Calculated properties

TaCo₂Al (P4/mmm) | GGA-PBEsol | lowest optical phonon at the zone centre (negative if imaginary): 144.2 cm⁻¹ | mean linear thermal expansion coefficient at 300 K: 8.893 10⁻⁶/K | mean Grüneisen parameter at 300 K: 1.887 | heat capacity at constant pressure at 300 K: 93.60 J/(mol K) | entropy at 298.15 K: 112.88 J/(mol K)
PbSn4S8 (R-3m) | r2SCAN+rVV10 | energy above hull: 83 meV/atom | cohesive energy: 3.67 eV/atom | states at Fermi level: 0.31 per eV per atom | unenhanced Sommerfeld coefficient: 9.6 mJ/(mol K²) | density: 4.51 g/cm³ | formation energy with spin-orbit coupling: -0.447 eV/atom
Eu₂PtN₂ (I4/mmm) | r²SCAN | energy above hull: 0.0 meV/atom | cohesive energy: 5.00 eV/atom | states at Fermi level: 0.75 per eV per atom | unenhanced Sommerfeld coefficient: 8.80 mJ/(mol K²) | density: 10.69 g/cm³ | formation energy with spin-orbit coupling: -1.091 eV/atom
BaCo₂Si₂ (I4/mmm) | r²SCAN | energy above hull: 24 meV/atom | cohesive energy: 4.57 eV/atom | states at Fermi level: 0.29 per eV per atom | unenhanced Sommerfeld coefficient: 3.45 mJ/(mol K²) | density: 5.54 g/cm³
Ba₂RhOF₆ (Cc) | r²SCAN | vibrational entropy (50 K): 27 J/(mol K) | vibrational entropy (100 K): 86 J/(mol K) | vibrational entropy (200 K): 194 J/(mol K) | vibrational entropy (298 K): 274 J/(mol K) | vibrational entropy (600 K): 434 J/(mol K) | vibrational entropy (1000 K): 558 J/(mol K)
CrB-type ZrAl | PET-OMAD-S (machine-learned potential) | lowest optical phonon at the zone centre (negative if imaginary): 125.8 cm⁻¹ | mean linear thermal expansion coefficient at 300 K: 6.791 10⁻⁶/K | mean Grüneisen parameter at 300 K: 1.057 | heat capacity at constant pressure at 300 K: 45.82 J/(mol K) | entropy at 298.15 K: 58.02 J/(mol K)
Mg2RuSi (P63/mmc) | r²SCAN | energy above hull: 45 meV/atom | cohesive energy: 3.94 eV/atom | states at Fermi level: 0.60 per eV per atom | unenhanced Sommerfeld coefficient: 5.68 mJ/(mol K²) | density: 4.38 g/cm³
CaTa₂O₆ (C2/m) | PET-OMAD-S (machine-learned potential) | lowest optical phonon at the zone centre (negative if imaginary): 112.4 cm⁻¹ | mean linear thermal expansion coefficient at 300 K: 7.302 10⁻⁶/K | mean Grüneisen parameter at 300 K: 0.929 | heat capacity at constant pressure at 300 K: 172.44 J/(mol K) | entropy at 298.15 K: 186.66 J/(mol K)
Ni₃In₇ IMC | r²SCAN | volume change on forming from the elements: -10.2 % | heat of formation: -176 kJ/mol | energy above competing phases: -15 kJ/mol | Young's modulus: 129 GPa | bulk modulus: 88 GPa | shear modulus: 52 GPa
K₂ScNp₃O₁₂ (R-3m) | r²SCAN | energy above hull: 90 meV/atom | cohesive energy: 5.82 eV/atom | states at Fermi level: 0.58 per eV per atom | unenhanced Sommerfeld coefficient: 24.5 mJ/(mol K²) | density: 5.31 g/cm³ | formation energy with spin-orbit coupling: -2.941 eV/atom
WRu₂Cu (Fm-3m) | PBEsol+DMFT | electronic heat capacity coefficient γ: 14.992 mJ/(mol K²)
PtRhIn4 (Pmmn), 2 + 2 superlattice | PBEsol+DMFT | electronic heat capacity coefficient γ: 5.058 mJ/(mol K²)
Ba₄Zn₂Al₃ (C2/m) | r²SCAN | energy above hull: 50 meV/atom | cohesive energy: 2.64 eV/atom | states at Fermi level: 0.76 per eV per atom | unenhanced Sommerfeld coefficient: 16.02 mJ/(mol K²) | density: 4.34 g/cm³
ScTaGa (P4/nmm) | r²SCAN | energy above hull: 17 meV/atom | cohesive energy: 5.38 eV/atom | states at Fermi level: 0.34 per eV per atom | unenhanced Sommerfeld coefficient: 2.40 mJ/(mol K²) | density: 8.46 g/cm³ | formation energy with spin-orbit coupling: -0.442 eV/atom
TiAuSi (Pnma) | r²SCAN | energy above hull: 48 meV/atom | cohesive energy: 4.74 eV/atom | states at Fermi level: 0.61 per eV per atom | unenhanced Sommerfeld coefficient: 4.29 mJ/(mol K²) | density: 9.60 g/cm³ | formation energy with spin-orbit coupling: -0.514 eV/atom
amorphous silicon boron oxynitride (B/(Si+B) = 0.21, N/(N+O) = 0.24) | r2SCAN+rVV10 (remark: a learned potential made the glass; the cells have voids) | vibrational entropy at 300 K: 1.53 k_B per atom | zero-point energy: 111 meV/atom